DFT results

crystal, space group, functional, longitudinal sound speed of a polycrystal [km/s], shear sound speed of a polycrystal [km/s], Debye temperature from the elastic constants [K]
cesium uranium oxide (Cs2UO4), I4/mmm, "r2SCAN+rVV10, from the elastic constants", 3.69, 1.96, 224